Computed values

1. KAgAlF5 (Pmmm): PBE+D3(BJ) unit cell volume 123.7 Å³, number of atoms in the cell 8
2. AlAs<sub>3</sub>Ga<sub>3</sub>N (Cm): r2SCAN meta-GGA volume of the conventional unit cell (Z = 2) 310.2 Å³
3. FeBe (P63/mmc): DFT (PBE) unit cell volume (12 atoms) 111.7 Å³
4. ordered Mg<sub>0.5</sub>Cd<sub>0.5</sub>Te<sub>0.75</sub>Se<sub>0.25</sub> (C2): r2SCAN+rVV10 unit cell volume 516.2 Å³, number of atoms in the cell 16, volume per atom 32.26 Å³
5. Ag<sub>15</sub>CuN<sub>32</sub>NbP<sub>15</sub> (I-4): r2SCANh volume of the conventional unit cell 1421 Å³, number of formula units Z 2
6. GaAlSbBi (Pmm2): rev-vdW-DF2 cell volume 126.9 Å³, number of formula units Z 1
7. Co<sub>7</sub>Pd<sub>3</sub> (P3m1): DFT (PBE) unit cell volume 124.2 Å³, number of atoms in the cell 10
8. Al<sub>7</sub>As<sub>4</sub>PSb<sub>2</sub> (R3m): DFT-LDA volume of the conventional unit cell (hexagonal axes, Z = 3) 992.4 Å³
9. hexagonal tungsten mononitride (P-6m2): DFT (PBE) cell volume 20.64 Å³, number of formula units Z 1
10. Al<sub>5</sub>Ir<sub>2</sub>Y (Immm): r2SCAN meta-GGA unit-cell volume (16 atoms) 282.6 Å³
11. Ru2O3 (C2/c): DFT (PBE) unit cell volume 212.3 Å³, number of formula units Z 4, volume per atom 10.62 Å³
12. Cu<sub>2</sub>S<sub>2</sub>Se<sub>2</sub>SnZn (Fmm2): DFT-LDA cell volume V 654.4 Å³, number of formula units Z 4